Calculated properties

r2SCAN gives tetragonal BaAgCuSb2 [P4/nmm] a volume of the unit cell of 252.2 Å³ and a number of atoms in the cell of 10.

r2SCAN predicts that orthorhombic lithium metagermanate [Cmc21] has a volume of the unit cell of 252.6 Å³, a number of formula units Z of 4 and a volume per atom of 10.53 Å³.

PBEsol gives ScGa2Cu3O6 [C2/m] (remark: doubtful: it relaxed to a cell whose proportions differ from the given one's by over 8%) a volume of the unit cell of 276.0 Å³ and a number of formula units Z of 2.

PBE predicts that orthorhombic ordered Ga0.5Al0.5 [Aem2] has a volume of the unit cell (8 atoms) of 160.3 Å³.

r2SCAN gives monoclinic ordered BeGa0.5Al2.5SiN5 [P21] a volume of the unit cell (40 atoms) of 386.4 Å³.

r2SCAN predicts that tetragonal Sr11Bi3N3Te2 [P4mm] has a volume of the unit cell (Z = 1) of 593.4 Å³ and a volume per atom of 31.23 Å³.

r2SCAN gives ZrNiGa [P-62m] a volume of the unit cell (Z = 3) of 139.8 Å³.

r2SCAN predicts that Eu4CdSTe4 [R3m] has a volume of the unit cell (hexagonal axes) of 954.5 Å³ and a number of atoms in the cell of 30.

OFR2 gives cubic La2Au [Fm-3m] a volume of the unit cell of 385.7 Å³ and a number of atoms in the cell of 12.

r2SCAN predicts that rhombohedral Ti3VC2N2 [R3m] has a volume of the unit cell (hexagonal axes, Z = 3) of 229.7 Å³ and a volume per atom of 9.570 Å³.

SevenNet-0 (machine-learned potential) predicts that tetragonal Zr3Te [P4/mmm] has a volume of the unit cell of 89.99 Å³, a number of atoms in the cell of 4 and a volume per atom of 22.50 Å³.

r2SCAN predicts that YNb3Al8 [R3m] has a volume of the unit cell (hexagonal axes, Z = 3) of 605.1 Å³.